Calculated properties

compound & symmetry & method & result \\
\hline
BaAuN & C2/c, no. 15 & PBEsol & volume of the conventional unit cell 798.8 Å³; number of atoms in the cell 36 \\
ScCuAlIn & Pmmm, no. 47 & MACE-MPA-0 (machine-learned potential) & volume of the conventional unit cell 72.20 Å³; number of formula units Z 1 \\